Computed values

Calculations on chalcopyrite zinc tin nitride (ZnSnN2) with r²SCAN yield an entropy of lattice vibrations at 50 K of 5.6 J/(mol K), an entropy of lattice vibrations at 100 K of 22.4 J/(mol K), an entropy of lattice vibrations at 200 K of 54.4 J/(mol K), an entropy of lattice vibrations at 298 K of 81.6 J/(mol K), an entropy of lattice vibrations at 600 K of 141.2 J/(mol K) and an entropy of lattice vibrations at 1000 K of 189.6 J/(mol K).
With r²SCAN, we obtain for lithium scandium diphosphate (LiScP2O7) (P2₁, no. 4) an entropy of lattice vibrations at 50 K of 9 J/(mol K), an entropy of lattice vibrations at 100 K of 36 J/(mol K), an entropy of lattice vibrations at 200 K of 104 J/(mol K), an entropy of lattice vibrations at 298 K of 166 J/(mol K), an entropy of lattice vibrations at 600 K of 311 J/(mol K) and an entropy of lattice vibrations at 1000 K of 438 J/(mol K).
Calculations on indium monobismuthide (InBi) (P4/nmm, no. 129) with r²SCAN+rVV10 yield an entropy of lattice vibrations at 50 K of 27.8 J/(mol K), an entropy of lattice vibrations at 100 K of 55.8 J/(mol K), an entropy of lattice vibrations at 200 K of 88.4 J/(mol K), an entropy of lattice vibrations at 298 K of 107.8 J/(mol K), an entropy of lattice vibrations at 600 K of 142.4 J/(mol K) and an entropy of lattice vibrations at 1000 K of 168.0 J/(mol K).
Calculations on magnesium ditantalate (MgTa2O6) (P321, no. 150) with r²SCAN yield an entropy of lattice vibrations at 50 K of 8.1 J/(mol K), an entropy of lattice vibrations at 100 K of 32.4 J/(mol K), an entropy of lattice vibrations at 200 K of 94.5 J/(mol K), an entropy of lattice vibrations at 298 K of 153.0 J/(mol K), an entropy of lattice vibrations at 600 K of 284.4 J/(mol K) and an entropy of lattice vibrations at 1000 K of 393.3 J/(mol K).
With r²SCAN, we obtain for Mn3Co4Al (I4/mmm) an entropy of lattice vibrations at 50 K of 4.8 J/(mol K), an entropy of lattice vibrations at 100 K of 36.8 J/(mol K), an entropy of lattice vibrations at 200 K of 120.8 J/(mol K), an entropy of lattice vibrations at 298 K of 187.2 J/(mol K), an entropy of lattice vibrations at 600 K of 317.6 J/(mol K) and an entropy of lattice vibrations at 1000 K of 417.6 J/(mol K).
Calculations on tungsten(VI) oxytetrachloride (WOCl4) (I4, no. 79) with r²SCAN+rVV10 yield an entropy of lattice vibrations at 50 K of 28.8 J/(mol K), an entropy of lattice vibrations at 100 K of 70.8 J/(mol K), an entropy of lattice vibrations at 200 K of 138.6 J/(mol K), an entropy of lattice vibrations at 298 K of 187.8 J/(mol K), an entropy of lattice vibrations at 600 K of 283.8 J/(mol K) and an entropy of lattice vibrations at 1000 K of 358.2 J/(mol K). As measured, it has a standard entropy of 173 J/(mol K) (298 K).
Calculations on the Ca-Au-In compound CaAuIn (Pnma, no. 62) with r²SCAN yield an entropy of lattice vibrations at 50 K of 22.5 J/(mol K), an entropy of lattice vibrations at 100 K of 56.4 J/(mol K), an entropy of lattice vibrations at 200 K of 102.3 J/(mol K), an entropy of lattice vibrations at 298 K of 131.1 J/(mol K), an entropy of lattice vibrations at 600 K of 182.7 J/(mol K) and an entropy of lattice vibrations at 1000 K of 220.8 J/(mol K).
Calculations on the Ag-In compound Ag₇In (Fm-3m, no. 225) with r²SCAN yield an entropy of lattice vibrations at 50 K of 57.6 J/(mol K), an entropy of lattice vibrations at 100 K of 153.6 J/(mol K), an entropy of lattice vibrations at 200 K of 279.2 J/(mol K), an entropy of lattice vibrations at 298 K of 356.0 J/(mol K), an entropy of lattice vibrations at 600 K of 493.6 J/(mol K) and an entropy of lattice vibrations at 1000 K of 595.2 J/(mol K).
Calculations on Sr2CrPaS6 (P21/c) with r²SCAN yield an entropy of lattice vibrations at 50 K of 33 J/(mol K), an entropy of lattice vibrations at 100 K of 106 J/(mol K), an entropy of lattice vibrations at 200 K of 232 J/(mol K), an entropy of lattice vibrations at 298 K of 320 J/(mol K), an entropy of lattice vibrations at 600 K of 487 J/(mol K) and an entropy of lattice vibrations at 1000 K of 613 J/(mol K).
With r²SCAN, we obtain for Hg₂P₃Cl (C2/c, no. 15) an entropy of lattice vibrations at 50 K of 42.0 J/(mol K), an entropy of lattice vibrations at 100 K of 91.2 J/(mol K), an entropy of lattice vibrations at 200 K of 163.8 J/(mol K), an entropy of lattice vibrations at 298 K of 215.4 J/(mol K), an entropy of lattice vibrations at 600 K of 313.8 J/(mol K) and an entropy of lattice vibrations at 1000 K of 388.8 J/(mol K).
Calculations on the Zr-Ga compound ZrGa₂ (Cmmm, no. 65) with r²SCAN yield an entropy of lattice vibrations at 50 K of 8.7 J/(mol K), an entropy of lattice vibrations at 100 K of 33.3 J/(mol K), an entropy of lattice vibrations at 200 K of 74.4 J/(mol K), an entropy of lattice vibrations at 298 K of 102.0 J/(mol K), an entropy of lattice vibrations at 600 K of 152.7 J/(mol K) and an entropy of lattice vibrations at 1000 K of 190.8 J/(mol K).
Calculations on silicon(IV) selenide (SiSe2) (P2₁/c, no. 14) with r²SCAN+rVV10 yield an entropy of lattice vibrations at 50 K of 15.9 J/(mol K), an entropy of lattice vibrations at 100 K of 38.4 J/(mol K), an entropy of lattice vibrations at 200 K of 73.2 J/(mol K), an entropy of lattice vibrations at 298 K of 98.1 J/(mol K), an entropy of lattice vibrations at 600 K of 147.0 J/(mol K) and an entropy of lattice vibrations at 1000 K of 184.2 J/(mol K). As measured, SiSe2 (phase not stated) has a standard entropy of 94.2 J/(mol K) (298 K).
Calculations on calcium iridium silicide (Ca₃Ir₄Si₄) (I-43m, no. 217) with r²SCAN yield an entropy of lattice vibrations at 50 K of 33 J/(mol K), an entropy of lattice vibrations at 100 K of 108 J/(mol K), an entropy of lattice vibrations at 200 K of 238 J/(mol K), an entropy of lattice vibrations at 298 K of 331 J/(mol K), an entropy of lattice vibrations at 600 K of 513 J/(mol K) and an entropy of lattice vibrations at 1000 K of 650 J/(mol K).
Calculations on CaAg (Cmcm) with r²SCAN yield an entropy of lattice vibrations at 50 K of 14.0 J/(mol K), an entropy of lattice vibrations at 100 K of 36.6 J/(mol K), an entropy of lattice vibrations at 200 K of 67.2 J/(mol K), an entropy of lattice vibrations at 298 K of 86.4 J/(mol K), an entropy of lattice vibrations at 600 K of 120.8 J/(mol K) and an entropy of lattice vibrations at 1000 K of 146.2 J/(mol K).
Calculations on CuAuGa2O4 (P-6m2) with r²SCAN yield an entropy of lattice vibrations at 50 K of 15.2 J/(mol K), an entropy of lattice vibrations at 100 K of 49.6 J/(mol K), an entropy of lattice vibrations at 200 K of 116.8 J/(mol K), an entropy of lattice vibrations at 298 K of 172.8 J/(mol K), an entropy of lattice vibrations at 600 K of 294.4 J/(mol K) and an entropy of lattice vibrations at 1000 K of 392.0 J/(mol K).
Calculations on gallium vanadium oxide (GaV₂O₅) (C2/c, no. 15) with r²SCAN+U yield an entropy of lattice vibrations at 50 K of 8.0 J/(mol K), an entropy of lattice vibrations at 100 K of 32.0 J/(mol K), an entropy of lattice vibrations at 200 K of 91.2 J/(mol K), an entropy of lattice vibrations at 298 K of 144.0 J/(mol K), an entropy of lattice vibrations at 600 K of 261.6 J/(mol K) and an entropy of lattice vibrations at 1000 K of 357.6 J/(mol K).
Calculations on Ga₆Ba₄O₁₂S (I-43m, no. 217) with r²SCAN yield an entropy of lattice vibrations at 50 K of 74 J/(mol K), an entropy of lattice vibrations at 100 K of 202 J/(mol K), an entropy of lattice vibrations at 200 K of 426 J/(mol K), an entropy of lattice vibrations at 298 K of 596 J/(mol K), an entropy of lattice vibrations at 600 K of 945 J/(mol K) and an entropy of lattice vibrations at 1000 K of 1226 J/(mol K).
Calculations on B1 sodium bromide (NaBr) with r²SCAN+rVV10 yield an entropy of lattice vibrations at 50 K of 12.2 J/(mol K), an entropy of lattice vibrations at 100 K of 33.8 J/(mol K), an entropy of lattice vibrations at 200 K of 63.8 J/(mol K), an entropy of lattice vibrations at 298 K of 82.8 J/(mol K), an entropy of lattice vibrations at 600 K of 117.2 J/(mol K) and an entropy of lattice vibrations at 1000 K of 142.6 J/(mol K). Experiment gives it a standard entropy of 83.7 J/(mol K) (B1, 298 K).
With r²SCAN, we obtain for LiGeBO₄ (I-4, no. 82) an entropy of lattice vibrations at 50 K of 3.5 J/(mol K), an entropy of lattice vibrations at 100 K of 16.1 J/(mol K), an entropy of lattice vibrations at 200 K of 51.8 J/(mol K), an entropy of lattice vibrations at 298 K of 88.2 J/(mol K), an entropy of lattice vibrations at 600 K of 178.5 J/(mol K) and an entropy of lattice vibrations at 1000 K of 259.0 J/(mol K).
Calculations on terbium chromate(V) (TbCrO4) (I4₁22, no. 98) with r²SCAN+U yield an entropy of lattice vibrations at 50 K of 7.8 J/(mol K), an entropy of lattice vibrations at 100 K of 31.8 J/(mol K), an entropy of lattice vibrations at 200 K of 82.2 J/(mol K), an entropy of lattice vibrations at 298 K of 123.6 J/(mol K), an entropy of lattice vibrations at 600 K of 211.8 J/(mol K) and an entropy of lattice vibrations at 1000 K of 283.8 J/(mol K).
With r²SCAN, we obtain for alpha′-aluminium hydride (AlH3) an entropy of lattice vibrations at 50 K of 0.8 J/(mol K), an entropy of lattice vibrations at 100 K of 5.2 J/(mol K), an entropy of lattice vibrations at 200 K of 16.8 J/(mol K), an entropy of lattice vibrations at 298 K of 29.6 J/(mol K), an entropy of lattice vibrations at 600 K of 66.4 J/(mol K) and an entropy of lattice vibrations at 1000 K of 105.2 J/(mol K). In the lab, AlH3 (hexagonal, R-3c) shows a standard entropy of 7.18 cal/(mol K) (298.15 K, low-temperature calorimetry).
With r²SCAN+U, we obtain for strontium manganese iridium oxide (SrMnIrO₆) (P312, no. 149) an entropy of lattice vibrations at 50 K of 14.4 J/(mol K), an entropy of lattice vibrations at 100 K of 45.9 J/(mol K), an entropy of lattice vibrations at 200 K of 112.5 J/(mol K), an entropy of lattice vibrations at 298 K of 171.9 J/(mol K), an entropy of lattice vibrations at 600 K of 305.1 J/(mol K) and an entropy of lattice vibrations at 1000 K of 414.0 J/(mol K).
Calculations on GdTe (Fm-3m) with r²SCAN+rVV10 yield an entropy of lattice vibrations at 50 K of 17.8 J/(mol K), an entropy of lattice vibrations at 100 K of 41.8 J/(mol K), an entropy of lattice vibrations at 200 K of 73.0 J/(mol K), an entropy of lattice vibrations at 298 K of 92.2 J/(mol K), an entropy of lattice vibrations at 600 K of 126.6 J/(mol K) and an entropy of lattice vibrations at 1000 K of 152.0 J/(mol K).
Calculations on the Au-Sn compound Au₅Sn (R32, no. 155) with r²SCAN yield an entropy of lattice vibrations at 50 K of 85.2 J/(mol K), an entropy of lattice vibrations at 100 K of 169.8 J/(mol K), an entropy of lattice vibrations at 200 K of 268.2 J/(mol K), an entropy of lattice vibrations at 298 K of 326.4 J/(mol K), an entropy of lattice vibrations at 600 K of 430.8 J/(mol K) and an entropy of lattice vibrations at 1000 K of 507.0 J/(mol K).
Calculations on strontium zinc oxide (SrZn₂O₃) (Immm, no. 71) with r²SCAN yield an entropy of lattice vibrations at 50 K of 10.2 J/(mol K), an entropy of lattice vibrations at 100 K of 40.8 J/(mol K), an entropy of lattice vibrations at 200 K of 101.4 J/(mol K), an entropy of lattice vibrations at 298 K of 148.8 J/(mol K), an entropy of lattice vibrations at 600 K of 244.8 J/(mol K) and an entropy of lattice vibrations at 1000 K of 319.2 J/(mol K).
Calculations on gadolinium zinc aluminum sulfide (Gd₃ZnAlS₇) (P6₃, no. 173) with r²SCAN yield an entropy of lattice vibrations at 50 K of 43 J/(mol K), an entropy of lattice vibrations at 100 K of 126 J/(mol K), an entropy of lattice vibrations at 200 K of 269 J/(mol K), an entropy of lattice vibrations at 298 K of 372 J/(mol K), an entropy of lattice vibrations at 600 K of 570 J/(mol K) and an entropy of lattice vibrations at 1000 K of 720 J/(mol K).
With r²SCAN, we obtain for rock-salt tin monoarsenide (SnAs) (Fm-3m, no. 225) an entropy of lattice vibrations at 50 K of 12.0 J/(mol K), an entropy of lattice vibrations at 100 K of 34.8 J/(mol K), an entropy of lattice vibrations at 200 K of 65.6 J/(mol K), an entropy of lattice vibrations at 298 K of 84.8 J/(mol K), an entropy of lattice vibrations at 600 K of 119.2 J/(mol K) and an entropy of lattice vibrations at 1000 K of 144.6 J/(mol K).
Calculations on alpha-Cs2CdI4 (P21/m) with r²SCAN+rVV10 yield an entropy of lattice vibrations at 50 K of 135.1 J/(mol K), an entropy of lattice vibrations at 100 K of 237.3 J/(mol K), an entropy of lattice vibrations at 200 K of 352.1 J/(mol K), an entropy of lattice vibrations at 298 K of 420.7 J/(mol K), an entropy of lattice vibrations at 600 K of 542.5 J/(mol K) and an entropy of lattice vibrations at 1000 K of 631.4 J/(mol K).
Calculations on Sr4Hf3SnO12 (P-1) with r²SCAN yield an entropy of lattice vibrations at 50 K of 34 J/(mol K), an entropy of lattice vibrations at 100 K of 130 J/(mol K), an entropy of lattice vibrations at 200 K of 320 J/(mol K), an entropy of lattice vibrations at 298 K of 470 J/(mol K), an entropy of lattice vibrations at 600 K of 780 J/(mol K) and an entropy of lattice vibrations at 1000 K of 1026 J/(mol K).
Calculations on SrCu4Sn2 (I4/mcm) with r²SCAN yield an entropy of lattice vibrations at 50 K of 37.1 J/(mol K), an entropy of lattice vibrations at 100 K of 109.2 J/(mol K), an entropy of lattice vibrations at 200 K of 212.8 J/(mol K), an entropy of lattice vibrations at 298 K of 278.6 J/(mol K), an entropy of lattice vibrations at 600 K of 398.3 J/(mol K) and an entropy of lattice vibrations at 1000 K of 487.2 J/(mol K).
Calculations on HgCd2Te2Se (Cmc21) with r²SCAN+rVV10 yield an entropy of lattice vibrations at 50 K of 72.0 J/(mol K), an entropy of lattice vibrations at 100 K of 142.8 J/(mol K), an entropy of lattice vibrations at 200 K of 235.2 J/(mol K), an entropy of lattice vibrations at 298 K of 292.8 J/(mol K), an entropy of lattice vibrations at 600 K of 396.0 J/(mol K) and an entropy of lattice vibrations at 1000 K of 472.2 J/(mol K).
Calculations on BiSrO₂Cl (Cmcm, no. 63) with r²SCAN yield an entropy of lattice vibrations at 50 K of 20.0 J/(mol K), an entropy of lattice vibrations at 100 K of 56.0 J/(mol K), an entropy of lattice vibrations at 200 K of 112.5 J/(mol K), an entropy of lattice vibrations at 298 K of 153.5 J/(mol K), an entropy of lattice vibrations at 600 K of 234.0 J/(mol K) and an entropy of lattice vibrations at 1000 K of 296.5 J/(mol K).